First-principles data

formula & symmetry & method & result \\
\hline
Be5Ti & P6/mmm & HISS & cell volume V (6 atoms) 55.40 Å³; volume per atom 9.234 Å³ \\
CsSnFBr₂ & P2₁/m, No. 11 & DFT (PBEsol) & cell volume 303.4 Å³; number of formula units Z 2 \\
Ni₄GeSi & P-6m2, No. 187 & PET-OMat-S (machine-learned potential) & unit cell volume (6 atoms) 68.39 Å³; volume per atom 11.40 Å³ \\
Rb₂GeF₂Cl₄ & C2/m, No. 12 & DFT (PBEsol) & unit cell volume 451.5 Å³; number of atoms in the cell 18; volume per atom 25.09 Å³ \\
Ag₂In₂SSe₃ & C2, No. 5 & MACE-MPA-0 (machine-learned potential) & volume of the conventional unit cell 450.3 Å³; number of formula units Z 2 \\
Li₃BiBr₆ & C2, No. 5 & r2SCAN+rVV10 & volume of the conventional unit cell 523.6 Å³; number of atoms in the cell 20 \\
Ti2NbVO8 & Cmm2 & MACE-MPA-0 (machine-learned potential) & unit cell volume 269.8 Å³; number of formula units Z 2 \\
UO2(C3H12N2)(SO4)2·H2O & P2/c & r2SCAN+rVV10 & unit cell volume 611.2 Å³; number of formula units Z 2 \\